crystal  case  functional  remark  result
amorphous O0.6La0.4  P dopant on a La site (P(La))  HSE06  this method missed its lab check; a learned potential made the glass  standard deviation over sites of the vertical level above valence band (charge 0 to +1) 0.09 eV
amorphous O0.6364Zr0.1818Al0.1818  interstitial Br (Br(i))  HSE06  this method missed its lab check; a learned potential made the glass  standard deviation over sites of the vertical level above valence band (charge +1 to 0) 0.40 eV; standard deviation over sites of the vertical level above valence band (charge 0 to -1) 0.35 eV